## NaSc2NbN4 (space group Fmm2)
DFT (PBEsol) results
unit cell volume (32 atoms): 361.7 Å³

## Ge2BiSbTe5 (space group Cm)
DFT (PBEsol) results
remark: doubtful: the k-mesh, or the interpolation on it, may be too coarse
volume of the unit cell (Z = 2): 556.5 Å³

## LuTaOs2Si (space group P4/mbm)
DFT (PBE) results
cell volume V (20 atoms): 337.2 Å³

## Nb12Ga6B5C (space group P-31m)
SevenNet-l3i5 (machine-learned potential) results
volume of the conventional unit cell (24 atoms): 366.7 Å³

## In4GaP5 (space group I-4)
DFT (PBEsol) results
unit cell volume: 484.4 Å³
number of formula units Z: 2

## Mg2Y3Zn (space group P-3m1)
SevenNet-l3i5 (machine-learned potential) results
cell volume: 154.3 Å³
number of formula units Z: 1

## gordonite (MgAl2(PO4)2(OH)2·8H2O)
DFT (r2SCAN) results
unit-cell volume (Z = 1): 329.6 Å³

## In2BSb3 (space group P-3m1)
MACE-MPA-0 (machine-learned potential) results
volume of the unit cell: 151.6 Å³
number of atoms in the cell: 6
volume per atom: 25.26 Å³

## InGaO3 (space group P61)
PET-MAD-S 1.6 (machine-learned potential) results
volume of the conventional unit cell: 469.6 Å³
number of atoms in the cell: 30

## Ta4SnAs5 (space group P1)
r²SCAN+rVV10 results
conventional cell volume (80 atoms): 1494 Å³

## Au3Si (space group Fm-3m)
PET-OMat-S (machine-learned potential) results
cell volume (Z = 4): 279.5 Å³
volume per atom: 17.47 Å³

## β1-Cu3Al (space group Fm-3m)
DFT (PBE) results
unit cell volume (16 atoms): 201.7 Å³
volume per atom: 12.60 Å³

## Bi2Te3-type In2Te3
DFT-LDA results
unit cell volume (hexagonal axes, 15 atoms): 440.1 Å³

## Fr2BaCl4 (space group I4/mmm)
DFT (r2SCAN) results
conventional cell volume (Z = 2): 634.7 Å³

## beta-Ag2CdI4 (space group I-42m)
PET-MAD-S 1.6 (machine-learned potential) results
cell volume V: 534.9 Å³
number of formula units Z: 2

## Pb3Sn2S5 (space group C2/m)
DFT (r2SCAN) results
conventional cell volume: 516.9 Å³
number of formula units Z: 2

## Cu3AsS2Se2 (space group Fmm2)
CHGNet 0.3.0 (machine-learned potential) results
cell volume V (Z = 4): 647.7 Å³
volume per atom: 20.24 Å³

## L21 Ti2MnAl
DFT (r2SCAN) results
conventional cell volume (16 atoms): 232.8 Å³

## In2O (space group Pn-3m)
PET-MAD-S 1.6 (machine-learned potential) results
cell volume: 123.9 Å³
number of formula units Z: 2

## Mg6GeO8 (space group Fm-3m)
DFT (r2SCAN) results
unit cell volume (60 atoms): 589.8 Å³
volume per atom: 9.830 Å³

## tetragonal perovskite BaTiO3
DFT (PBE) results
remark: doubtful
volume of the conventional unit cell (5 atoms): 66.50 Å³

## beta-CuCNS (space group R3m)
PET-OMAD-S (machine-learned potential) results
unit cell volume (hexagonal axes, 12 atoms): 199.1 Å³

## RuRh4Ga5 (space group P4/mmm)
r²SCAN+rVV10 results
unit cell volume (10 atoms): 133.8 Å³

## CdSiN2 (space group P-6m2)
PBE+D3(BJ) results
unit-cell volume (4 atoms): 57.27 Å³

## CuCd2InSe4 (space group Cm)
vdW-DF-C09 results
unit cell volume: 426.0 Å³
number of formula units Z: 2

## Ca2Ag3Al2 (space group C2/m)
DFT (r2SCAN) results
volume of the unit cell (14 atoms): 308.4 Å³

## TaVO4 (space group Pmn21)
DFT (PBEsol) results
volume of the conventional unit cell: 131.1 Å³
number of atoms in the cell: 12

## Lu3GaO6 (space group Cmc21)
DFT (PBE) results
cell volume V: 515.2 Å³
number of formula units Z: 4
volume per atom: 12.88 Å³

## chalcopyrite AgGaSe2
vdW-DF-C09 results
unit-cell volume: 404.7 Å³
number of formula units Z: 4

## Al2TeSe (space group P3m1)
r²SCAN+D3(BJ) results
unit-cell volume: 223.4 Å³
number of formula units Z: 2

## ScInAlN3 (space group Cm)
PET-MAD-S 1.6+D3(BJ) (machine-learned potential) results
volume of the unit cell (24 atoms): 256.7 Å³

## HfGaAl (space group P4/nmm)
DFT (r2SCAN) results
cell volume (6 atoms): 104.0 Å³
volume per atom: 17.33 Å³